DFT results

| Crystal | Symmetry | System | Theory | Result |
|---|---|---|---|---|
| FeP2 | I4/mcm | - | DFT (PBEsol) | density of states within about 0.2 eV of the Fermi level 0.474 states/eV per atom |
| CoPdSi | F-43m | on the lattice of IrPdSi | r2SCAN meta-GGA | density of states within about 0.2 eV of the Fermi level 0.556 states/eV per atom; mean Fermi velocity 4.906 10⁵ m/s; spin polarisation near the Fermi level -56.38 %; largest spin moment on one atom 0.508 μB |
| Rh3Li2 | R-3m | - | optB86b-vdW | density of states within about 0.2 eV of the Fermi level 0.959 states/eV per atom |
| Ge3Pb3C2 | Pmm2 | - | HSE06 hybrid DFT | density of states within about 0.2 eV of the Fermi level 0.200 states/eV per atom |